When non-crystalline 74HfO₂–18SiO₂–8MgO (mol%) is calculated with r2SCAN+rVV10 (remark: a learned potential made the glass), the minimum thermal conductivity κ_min at 300 K from the Cahill model is 0.92 W/mK, the high-temperature limit of the Cahill-Pohl minimum thermal conductivity is 1.0 W/mK, the longitudinal sound velocity vl is 4.75 km s⁻¹ and the shear sound velocity is 2.53 km s⁻¹.

When ZrInSn₂ (P4/mmm, no. 123) is calculated with PBEsol, the orientation-averaged ρλ product is 9.538 10⁻¹⁶ Ω m², the basal-plane ρλ is 9.735 10⁻¹⁶ Ω m², the ρ0λ along c is 9.169 10⁻¹⁶ Ω m² and the VRH Poisson's ratio is 0.374.

When a (100)-oriented surface of YPd₂Ge₂ (I4/mmm, no. 139) (film thickness 8.4 Å) is calculated with SCAN+rVV10 (remark: doubtful: it includes the strain energy of another functional's geometry), the surface energy is 1.61 J/m^2.

When Nb2PdPt9 (P4/mmm) is calculated with r2SCAN, the N(EF) including spin-orbit coupling is 0.55 per eV per atom.

When VCo₆Si (P4/mmm, no. 123) is calculated with r2SCAN + spin-orbit coupling, the local orbital moment on V for spin quantisation along the c axis is -0.017 Bohr magnetons and the orbital contribution to the V magnetic moment with spins oriented along the a axis is -0.015 Bohr magnetons.

We ran r2SCAN+rVV10 with HSE06 band edges on TiC(100) deposited on CuBSe₂(110) (remark: this method failed a lab check: a barrier's change between two metals on one substrate) and found that its electron barrier height is 1.88 eV and its hole barrier height is 0.47 eV.

We ran r2SCAN on HoMoO₄F (P2₁/c, no. 14) and found that its bulk/shear modulus ratio is 2.26, its longitudinal wave velocity is 5.07 km s⁻¹, its transverse sound velocity is 2.68 km s⁻¹, its Debye-averaged speed of sound is 2.99 km s⁻¹, its ΘD is 372 K and its κph,min is 1.0 W/mK.

We ran HSE06 on Fr₂Ag₂HfSe₄ (C222, no. 21) and found that its computed minimum direct band gap is 3.02 eV, its computed energy gap including spin-orbit interaction is 2.57 eV and its computed Eg^dir (with SOC) is 2.98 eV.

When CuInSn (P2₁/m, no. 11) is calculated with r2SCAN, the V/N is 21.6 Å³ per atom.

We ran PBEsol on BaAg2GeSSe3 (P1) (-2% uniaxial strain along [100]) and found that its strain energy per atom is 1.162 meV atom⁻¹ and its σ (uniaxial, tension positive) is -0.751 GPa.

When CrB-type yttrium monosilicide (under biaxial strain of +1.5% in the (100) plane) is calculated with r2SCAN, the min. optical phonon freq. at Γ (imag. as negative) is 150.4 cm⁻¹.

When Ga2V5S8 (P1) (double counting: fixed, bands: pbesol, kelvin: 600) is calculated with PBEsol+DMFT at 600 K with a fixed double counting, the magnetic-ion contribution to the states at the poorer edge of the DMFT gap (0 if there is no gap or a wide band sets it) is 0.00 %.